formula & functional & remark & n-type SBH [eV] & p-type SBH [eV] & measured \\
\hline
YGe–Si (110) interface & r²SCAN with HSE06 band edges & - & 0.239 & 0.880 & - \\
tetragonal BaTiO$_{3}$ (100) contacted by orthorhombic AuSn$_{4}$ (010) & r²SCAN+rVV10 with HSE06 band edges & this method failed a lab check: a barrier's change between two metals on one substrate & 0.107 & 3.18 & - \\
RhGe–ZnO (0001) interface & r²SCAN with HSE06 band edges & this method failed its lab check & -0.09 & 2.59 & - \\
LaC$_{2}$–In$_{2}$AsP (001) interface & r²SCAN with HSE06 band edges & this method failed its lab check & 0.14 & 0.61 & - \\
P21212 Pd7Se4(010) on Pa-3 MgTe2(100) & r²SCAN+rVV10 with HSE06 band edges & this method failed a lab check: a barrier's change between two metals on one substrate & 0.87 & 0.87 & - \\
orthorhombic SiSe$_{2}$ (010) contacted by Heusler Co$_{2}$MnGe (110) & r²SCAN+rVV10 with HSE06 band edges & this method failed a lab check: a barrier's change between two metals on one substrate & 0.81 & 1.84 & - \\
LaSi on Si(110), with segregated Ga & r²SCAN with HSE06 band edges & this method failed its lab check & 0.56 & 0.56 & - \\
R-3m PtCoO2(01-12) on F-43m InSb(110) & r²SCAN+rVV10 with HSE06 band edges & this method failed a lab check: a barrier's change between two metals on one substrate & -0.227 & 0.315 & - \\
stannite Cu$_{2}$CdGeTe$_{4}$ (001) contacted by cubic SrTl (100) & r²SCAN+rVV10 with HSE06 band edges & this method failed a lab check: a barrier's change between two metals on one substrate & 0.14 & 0.38 & - \\
orthorhombic ScAlN$_{2}$ (100) [wurtzite (11-20)] contacted by orthorhombic PtGe (001) & r²SCAN+rVV10 with HSE06 band edges & this method failed a lab check: a barrier's change between two metals on one substrate & 1.97 & 2.24 & - \\
cubic HfO$_{2}$ (111) contacted by cubic TiN (100) & r²SCAN+rVV10 with HSE06 band edges & this method failed a lab check: a barrier's change between two metals on one substrate & 0.615 & 4.82 & TiN on HfO2: Schottky barrier for electrons = 2.55 eV (film, thick HfO2 on thin SiO2, zero-field extrapolation, internal photoemission); TiN on HfO2 (monoclinic): Schottky barrier for holes = 3.7 eV (film, insulator valence band maximum below TiN Fermi level, synchrotron valence band photoemission) \\
ferroelectric orthorhombic HfO$_{2}$ (100) contacted by fcc Cu (100) & r²SCAN+rVV10 with HSE06 band edges & this method failed a lab check: a barrier's change between two metals on one substrate & 1.63 & 4.41 & - \\